DFT-LDA predicts that Fe₅SiB₂ (No. 140) has a TDDFT reflectance at 58.4 nm of 21.9 %, a TDDFT reflectance at 30.4 nm of 0.90 %, an inverse absorption coefficient α⁻¹ at 58.4 nm from time-dependent density functional theory of 7.4 nm and an inverse absorption coefficient α⁻¹ at 30.4 nm from time-dependent density functional theory of 22.6 nm.